DFT results

| Compound | Symmetry | Functional | In–H nearest-neighbor distance [Å] | K–H nearest-neighbor distance [Å] | Rb–H nearest-neighbor distance [Å] |
|---|---|---|---|---|---|
| rubidium potassium indium hydride (Rb2KInH6) | Fm-3m | DFT-r2SCAN | 1.95 | 2.53 | 3.19 |